SCAN predicts that YCr$_{2}$Si$_{2}$ [I4/mmm, No. 139] has a magnetic moment per formula unit of 0.00 μB. BEEF-vdW gives CdI2-type TiCl2 [P-3m1] (remark: in its own antiferromagnetic order) a magnetic moment per formula unit of 0.00 μB. DFT-r2SCAN predicts that TaV4Mn5 [P4/mmm] has a magnetic moment per formula unit of 0.00 μB. RPBE predicts that MoCo$_{2}$ [Fd-3m, No. 227] (remark: another spin order may be lower) has a magnetic moment per formula unit of 1.32 μB. vdW-DF-cx predicts that K$_{2}$Pb$_{2}$O$_{3}$ [I2$_{1}$3, No. 199] has a magnetic moment per formula unit of 0.00 μB. optB86b-vdW predicts that SnBi$_{4}$Po$_{7}$ [P-3m1, No. 164] has a magnetic moment per formula unit of 0.00 μB. DFT-r2SCAN gives K$_{4}$Ag$_{6}$BaF$_{24}$ [P1, No. 1] a magnetic moment per formula unit of 0.00 μB. DFT-r2SCAN predicts that MgMnF$_{6}$ [R-3, No. 148] (remark: the magnetic order is undecided) has a magnetic moment per formula unit of 3.00 μB. DFT-r2SCAN predicts that Mn$_{3}$Co$_{6}$Ge$_{2}$As [I4/mmm, No. 139] has a magnetic moment per formula unit of 16.01 μB. DFT-PBEsol predicts that Ir$_{2}$Co$_{3}$Ni [C2/m, No. 12] has a magnetic moment per formula unit of 5.38 μB. DFT-r2SCAN predicts that V$_{3}$PN [Cmcm, No. 63] has a magnetic moment per formula unit of 0.00 μB. DFT-HSE06 gives BaTiSiO$_{5}$ [P2$_{1}$/c, No. 14] a magnetic moment per formula unit of 0.00 μB. DFT-r2SCAN predicts that SrCe$_{5}$Ni$_{3}$ [P4/mmm, No. 123] (remark: the magnetic order is undecided) has a magnetic moment per formula unit of 0.00 μB. r²SCAN+U gives Na$_{2}$NiIO$_{6}$ [P2$_{1}$/c, No. 14] a magnetic moment per formula unit of 3.0 μB. DFT-r2SCAN predicts that Ca$_{5}$Pd$_{2}$Ge [I4/mcm, No. 140] (remark: the magnetic order is undecided) has a magnetic moment per formula unit of 0.52 μB. DFT-r2SCAN predicts that LiPd$_{2}$PtB [P-62m, No. 189] has a magnetic moment per formula unit of 0.00 μB. DFT-r2SCAN predicts that U$_{2}$NiC$_{2}$ [I4/mmm, No. 139] has a magnetic moment per formula unit of 0.00 μB. r²SCAN+U predicts that PbNiCo$_{3}$O$_{8}$ [C2/m, No. 12] has a magnetic moment per formula unit of 0.00 μB. DFT (LDA) gives PtNi$_{5}$ [P4/mmm, No. 123] a magnetic moment per formula unit of 3.29 μB. DFT-PBE gives MnCo [P4/mmm, No. 123] a magnetic moment per formula unit of 0.00 μB. DFT-r2SCAN predicts that CsAmW2O8 [C2/c] has a magnetic moment per formula unit of 6.0 μB. DFT-r2SCAN predicts that CaLaMn$_{4}$Ge$_{4}$ [P4/mmm, No. 123] (remark: another spin order may be lower) has a magnetic moment per formula unit of 15.74 μB. DFT-r2SCAN predicts that Sc$_{3}$Rh$_{4}$Al [P4/mmm, No. 123] has a magnetic moment per formula unit of 0.00 μB. DFT-r2SCAN predicts that Sc$_{12}$Zr$_{3}$N$_{16}$ [Im-3m, No. 229] has a magnetic moment per formula unit of 0.00 μB.